Calculations on Ti5Sb in Cmmm with r²SCAN yield a DOS(E_F) (with SOC) of 0.89 per eV per atom.
Calculations on Sc4GaC2Sb in P-6m2 with r²SCAN yield a DOS(E_F) (with SOC) of 0.22 per eV per atom.
Calculations on Ta3Fe3N in Fd-3m with r²SCAN yield a DOS(E_F) (with SOC) of 0.43 per eV per atom and a cohesive energy with SOC of 6.39 eV atom⁻¹.
Calculations on Hf3Mo2Zn in Cmmm with r²SCAN yield a DOS(E_F) (with SOC) of 0.84 per eV per atom.
Calculations on Na6PtGe2 in R-3m with r²SCAN yield a DOS(E_F) (with SOC) of 0.20 per eV per atom.
With r²SCAN, we obtain for Ba2PdAu4Ge3 in P-4m2 a DOS(E_F) (with SOC) of 0.46 per eV per atom.
With r²SCAN, we obtain for Ni2Pt2Zn3 in C2/m a DOS(E_F) (with SOC) of 0.56 per eV per atom and a cohesive energy with SOC of 3.74 eV atom⁻¹.
With r²SCAN, we obtain for La2IrSn4 in Amm2 a DOS(E_F) (with SOC) of 0.51 per eV per atom.